compound & space group & system & functional & remark & result & experiment \\
\hline
CsPrSe$_2$O$_8$ & P$\bar{3}$, #147 & - & r2SCAN & - & electron density-of-states effective mass 0.61 m0; CB effective density of states at 300 K 1.2e+19 cm^-3; ΔE to next CB 1.09 eV; hole effective mass m$_h$* 6.2 m0; hole density-of-states effective mass 9.9 m0; effective DOS N$_v$ (T = 300 K) 7.8e+20 cm^-3 & - \\
Bi(0001) on SiC(110) (zinc blende structure) & - & - & r2SCAN+rVV10 & this method failed its lab check & separation work 1.11 J m-2; work of adhesion (limited to the metal's work of cohesion) 0.62 J m-2; Young–Dupré contact angle 0 degrees & - \\
tetragonal beta-bismuth(III) oxide & - & hole carriers & HSE06 with spin–orbit coupling & - & thermopower S with 1e+18 carriers/cm³ at 600 K 809 μV/K; thermopower S with 1e+19 carriers/cm³ at 600 K 610 μV/K; thermopower S with 1e+20 carriers/cm³ at 600 K 413 μV/K; thermopower S with 1e+21 carriers/cm³ at 600 K 223 μV/K & - \\
monoclinic copper germanium sulfide & Cc, #9 & T/K = 300 & r2SCAN & - & phononic part of the thermal conductivity for heat flow along the crystallographic a axis 6.2 W/(m·K); κ$_L$,b 6.0 W/(m·K); c-axis phonon thermal conductivity k$_{ph}$ 6.2 W/(m·K) & thermal conductivity = 1.2 W/(m K) (polycrystal, 298 K) \\
orthorhombic silicon diselenide & - & bromine incorporated on the selenium sublattice (BrSe), optimal growth conditions for forming the defect & r2SCAN+rVV10 with HSE06 band edges & - & charge-state +1 formation energy (E$_F$ at the VB maximum) 0.09 eV; charge-state 0 formation energy (E$_F$ at the VB maximum) 1.57 eV; charge-state -1 formation energy (E$_F$ at the VB maximum) 3.59 eV & - \\
SnAl$_2$Ga$_3$Ba$_5$ & P$\bar{6}$m2, #187 & - & r2SCAN & - & resistivity × MFP, worst axis 64.1 ×10⁻¹⁶ Ω m² & - \\
Zn$_5$CdS$_4$Se$_2$ & P3m1, #156 & - & PET-OMat-S (machine-learned potential) & - & lowest q = 0 optical phonon frequency ν$_{opt}$ (minus sign if imaginary) 32.32 cm-1; average lattice thermal conductivity at 300 K 7.276 W/(m·K); κ$_L$ (⊥ c, 300 K) 7.681 W/(m·K); lattice thermal conductivity κ$_L$ along c at 300 K 6.467 W/(m·K); κ$_l$,avg (300 K, no isotope scattering) 7.517 W/(m·K) & - \\
PtRhRu$_2$La$_6$ & R3, #146 & - & r2SCAN & - & volume-specific absorption cross-section σ$_{abs}$/V of a small sphere in H₂O (400–700 nm) 14 μm²/μm³; volume-specific absorption cross-section σ$_{abs}$/V of a small sphere in H₂O (700–1350 nm) 5.0 μm²/μm³ & - \\
K$_2$H$_4$TeO$_6$ & C2/c, #15 & - & HSE06 & - & theoretical direct band gap 4.87 eV; theoretical E$_g$^SOC 4.88 eV; theoretical smallest direct gap including spin–orbit coupling (SOC) 4.88 eV & - \\
Pd$_2$Rh$_3$ & R$\bar{3}$m, #166 & - & r2SCAN & - & real relative permittivity (n² − k²) at 633 nm -31; imaginary part of the dielectric constant at a wavelength of 633 nm 26 & - \\
VTiLiO$_5$ & C2/c, #15 & - & r2SCAN & - & lithium electric field gradient (V$_{zz}$) 0.22 ×10²¹ V/m²; lithium electric field gradient (EFG) asymmetry parameter 0.26; magnitude of the Li quadrupole coupling constant 0.211 MHz; max. NQR freq. (Li) 0.107 MHz; titanium electric field gradient (V$_{zz}$) -8.70 ×10²¹ V/m²; titanium electric field gradient (EFG) asymmetry parameter 0.36 & - \\
Pd5HgAs & P4/mmm & - & r2SCAN & - & orbital-resolved DOS at E$_F$ for Pd 4d (eV⁻¹ per Pd atom) 0.25; orbital-resolved DOS at E$_F$ for Hg 5d (eV⁻¹ per Hg atom) 0.048; orbital-resolved DOS at E$_F$ for As 4s (eV⁻¹ per As atom) 0.048; orbital-resolved DOS at E$_F$ for As 4p (eV⁻¹ per As atom) 0.46 & - \\